r²SCAN predicts that intermetallic Ti3NbAl4 (Pm, monoclinic) has an electronic DOS in a window of about ±0.2 eV centered on the Fermi energy of 0.564 states/eV per atom.
LDA gives Ga2AlPSb2 (P3m1, trigonal) (+2% biaxial strain parallel to (10-10)) an electronic DOS in a window of about ±0.2 eV centered on the Fermi energy of 0.048 states/eV per atom.